Simulation summary

| formula | space group | method | result |
|---|---|---|---|
| HgMgS2 | Pmc21 | MACE-MPA-0 (machine-learned potential) | cell volume (8 atoms) 200.7 Å³ |
| LaZn5P | P4/mmm | HISS+SOC | cell volume (7 atoms) 143.6 Å³ |
| NbPd2 | Immm | r2SCAN+SOC | cell volume (Z = 2) 93.47 Å³ |
| MgPbZr6 | P-6m2 | r²SCAN | cell volume 182.0 Å³; number of formula units Z 1 |
| Cu3Mg2Pt | R-3m | r²SCAN | cell volume (hexagonal axes, Z = 3) 263.7 Å³ |
| Ag2MgSnTe4 | I-4 | WC | cell volume 533.7 Å³; number of atoms in the cell 16 |
| AlInSe6Zn3 | R3 | optB88-vdW | cell volume (hexagonal axes) 845.4 Å³; number of atoms in the cell 33; volume per atom 25.62 Å³ |
| Al2In3PSb4 | R3m | r²SCAN | cell volume (hexagonal axes, 30 atoms) 925.6 Å³; volume per atom 30.85 Å³ |
| Ca3MgN4Rh4 | I-42m | MS-B86bl | cell volume (24 atoms) 376.8 Å³ |
| Bi2F7Rb | Cmm2 | r²SCAN | cell volume 360.8 Å³; number of atoms in the cell 20; volume per atom 18.04 Å³ |
| Mg2SnTe3 | P-3m1 | GGA-PBEsol | cell volume (Z = 1) 166.2 Å³ |
| PtW | Pmma | r²SCAN | cell volume 61.00 Å³; number of atoms in the cell 4 |